Mg$_{5}$Ru$_{4}$In in P4/mmm, no. 123 was studied in PET-OMat-S (machine-learned potential), where its cell volume equals 168.7 Å³ and its number of atoms in the cell equals 10.

Within GAM, AuBiOS in Cmme is found to have a cell volume (Z = 4) of 318.4 Å³.

AuBS$_{2}$ in P2$_{1}$, no. 4 was studied in PET-OMat-S (machine-learned potential), where its cell volume equals 147.2 Å³ and its number of formula units Z equals 2.

MnAuSn in F-43m, no. 216 was studied in DFT-r2SCAN, where its cell volume (12 atoms) equals 255.4 Å³.

VRe$_{3}$Te$_{8}$ in R-3m, no. 166 was studied in rev-vdW-DF2, where its cell volume (hexagonal axes) equals 869.9 Å³ and its number of atoms in the cell equals 36.

Within PET-MAD-S 1.6+D3(BJ) (machine-learned potential), Sr2SeSO2 in Cc, monoclinic is found to have a cell volume of 1018 Å³ and a number of atoms in the cell of 48.

Within DFT-r2SCAN, Pt$_{8}$Sn in I4/mmm, no. 139 is found to have a cell volume of 283.3 Å³ and a number of formula units Z of 2.

Within DFT-PBE, chromium disilicide in P6$_{4}$22, no. 181 is found to have a cell volume (9 atoms) of 107.7 Å³.

PtAu in R-3m, no. 166 was studied in DFT-PBEsol, where its cell volume (hexagonal axes) equals 96.55 Å³ and its number of atoms in the cell equals 6.

Within PET-OMat-S (machine-learned potential), Co4GaAlSn2 in Pmmm is found to have a cell volume of 110.4 Å³, a number of formula units Z of 1 and a volume per atom of 13.80 Å³.

Ag2Cu3O4 in C2/m was studied in r²SCAN+U, where its cell volume equals 207.9 Å³, its number of formula units Z equals 2 and its volume per atom equals 11.55 Å³.

Within DFT-PBEsol, Mg3YLu3Co2 in Pm is found to have a cell volume (Z = 1) of 198.2 Å³ and a volume per atom of 22.03 Å³.

Within DFT-r2SCAN, KNa5O2S in Cm is found to have a cell volume (18 atoms) of 386.5 Å³ and a volume per atom of 21.47 Å³.

HfPtSi in F-43m, no. 216 was studied in DFT-PBE, where its cell volume equals 226.6 Å³, its number of formula units Z equals 4 and its volume per atom equals 18.88 Å³.

Within DFT-PBE, silica in Ima2, no. 46 is found to have a cell volume (Z = 8) of 441.8 Å³.

Within B1WC, K$_{4}$ZnSb$_{2}$ in R-3m, no. 166 is found to have a cell volume (hexagonal axes, Z = 3) of 881.8 Å³.